Simulation summary

r²SCAN with HSE06 band edges predicts that a Zr interstitial (Zr_i) in c-Zr3N4 (equilibrated with the crystal's decomposition phases) (remark: further charges may be stable) has a formation energy for EF in the middle of the band gap of 13.17 eV.
DFT (PBEsol) predicts that a Mn-on-Co substitution (Mn_Co) (site 1 of 7) in trigonal Ru5Co7 [P3m1] (4.76% Mn-doped) (remark: doubtful) has a density of states within about 0.4 eV of the Fermi energy of 1.111 states/eV per atom, a spin polarization around the Fermi energy of -15.03 %, a net spin magnetization integrated over the cell of 23.57 μB and a largest local spin magnetic moment μ_spin of 1.869 μB.
hybrid DFT (HSE06) predicts that trigonal TlAgNpCl6 [P-31c] has a theoretical band gap of 2.6 eV.
DFT (r2SCAN) predicts that Sr2Pd3AuAs4 [P-4m2] has an interband ε2 at 0.5 eV of 55, an interband ε2 at 0.75 eV of 50, an interband ε2 at 1 eV of 42, an interband ε2 at 1.25 eV of 26, an interband ε2 at 1.5 eV of 17 and an interband ε2 at 2 eV of 8.2.
PET-OMat-S (machine-learned potential) predicts that monoclinic Be2Si2P3Sb [C2] has an enthalpy of formation of -0.2 eV atom⁻¹.
the study of a defect in DD-RSH-CAM (with r²SCAN's lattice and size correction) predicts that a H interstitial (H_i) in beta-CdP2 [P4_32_12] has a DD-RSH-CAM acceptor ionisation energy of the defect, measured from the valence band edge of 1.55 eV, a min(ET − EV, EC − ET) for the deepest defect level in DD-RSH-CAM of 0.64 eV, an interstitial H donor level below the CBM (DD-RSH-CAM) of 0.64 eV and a DD-RSH-CAM defect formation energy of the +1 hydrogen interstitial at the valence band edge (relative to gaseous H2) of 0.36 eV.
r²SCAN+rVV10 gives rhombohedral Na3Ag5Br8 [R-3m] a hull distance of 13 meV atom⁻¹, an E_coh of 2.88 eV atom⁻¹ and a density ρ of 5.33 g/cm³.
r²SCAN+rVV10 predicts that Pr2C24Br5 [C2/m] has a cell volume per atom of 14 Å^3/atom.
DFT (r2SCAN) gives orthorhombic MgNiAl4 [Pmma] a shear modulus of elasticity of 59.2 GPa, a Young's modulus of 146 GPa, a Poisson's ratio ν of 0.24, a density ρ of 3.27 g/cm³, a B of 92.8 GPa and a Ranganathan–Ostoja-Starzewski anisotropy index of 0.14.
DFT (r2SCAN) predicts that tetragonal RbBiV2O6 [I-42m] has a magnetic moment per atom of 0.2 μ_B/atom.
DFT (PBEsol) predicts that LaLu3As4 [Cmmm] has a theoretical band gap of 0.0 eV.
r²SCAN shifted to the HSE06 gap gives agricolaite (K4UO2(CO3)3) a 589 nm refractive index along an indicatrix axis inclined at 47° to a of 1.59, a n (E ∥ b, λ = 589 nm) of 1.68 and a refractive index at 589 nm at 42° to the c axis of 1.70.
r²SCAN+rVV10 gives trigonal CaLaRh [P3m1] an interband ε2 at 0.5 eV of 80, an interband ε2 at 0.75 eV of 46, an interband ε2 at 1 eV of 28, an interband ε2 at 1.25 eV of 21, an interband ε2 at 1.5 eV of 19 and an interband ε2 at 2 eV of 15.
r²SCAN with HSE06 band edges gives a Mg-on-Al substitution (Mg_Al) in tetragonal AgCd2AlO4 [I-42m] (remark: further charges may be stable) a zero-phonon line for electron capture in charge state 0 of 0.41 eV, a lattice relaxation energy for electron capture by the 0 charge state of 0.56 eV, an average phonon energy for electron capture in charge state 0 of 50 meV, a lower limit of the Huang-Rhys parameter for electron capture at q = 0 of 11.3 and a classical barrier height Eb for radiationless electron capture at defect charge 0 of 0.01 eV.
r²SCAN shifted to the HSE06 gap with spin–orbit coupling gives orthorhombic Na2CaHgSb2 [Pmc2_1] a theoretical offset of the absorption onset above the band gap of 0.04 eV, a direct optical absorption onset E_onset at 10 μm⁻¹ of 1.65 eV, a direct-transition absorption coefficient α(589 nm) of 33 per μm and an ideal solar cell efficiency for a 0.5 μm thick absorber with direct absorption only of 5.4 %.
DFT (PBEsol) predicts that the cubic TiAl3(111) surface has a work function of 4.4 eV.
DFT (r2SCAN) predicts that tetragonal Ca5Ag2Sb [I4/mcm] has a 3d-projected local density of states at the Fermi level per eV per calcium atom of 0.46, a 4d-projected local density of states at the Fermi level per eV per silver atom of 0.022, a 5s-projected local density of states at the Fermi level per eV per antimony atom of 0.008 and a 5p-projected local density of states at the Fermi level per eV per antimony atom of 0.11.
DFT (r2SCAN) predicts that monoclinic EuPdAt4O12 [C2] has an electronic density of states N(EF) with SO coupling of 0.35 per eV per atom.
DFT (r2SCAN) predicts that orthorhombic La3SnSi [Cmmm] has a minimum Si–Si interatomic distance of 2.45 Å, a minimum Sn–Sn interatomic distance of 3.03 Å, a first-neighbor distance r(La–Si) of 3.23 Å and a first-neighbor distance r(La–Sn) of 3.23 Å.
DFT (r2SCAN) gives orthorhombic Mo5CoRh6 [Immm] a magnetic moment per atom of 0.2 μ_B/atom.
r²SCAN+rVV10 shifted to the HSE06 gap predicts that orthorhombic Sr2AgUS5 [Cmc2_1] has a theoretical offset of the absorption onset above the band gap of 0.14 eV, a direct optical absorption onset E_onset at 10 μm⁻¹ of 2.51 eV, a direct-transition absorption coefficient α(589 nm) of 3.2 per μm and an ideal solar cell efficiency for a 0.5 μm thick absorber with direct absorption only of 24.7 %.
r²SCAN+rVV10 gives Rb3ErAc2Se6 [C2/m] a hole effective mass along the a axis of 0.88 mₑ, a hole eff. mass (b direction) of 0.90 mₑ and an effective hole mass along the ab-plane normal of 3.5 mₑ.
r²SCAN+rVV10 predicts that F-43m SiGe (110)/F-43m CdSe (110) has a work per unit area to separate the interface into two free surfaces of 1.03 J/m2 and a shortest interatomic distance across the interface of 2.32 Å.
r²SCAN+rVV10 predicts that rhombohedral CsKAl2Cl8 [R-3] has an avg. Bader charge (Cs) of 0.89 e, an avg. Bader charge (K) of 0.88 e, an avg. Bader charge (Al) of 2.46 e and an avg. Bader charge (Cl) of -0.84 e.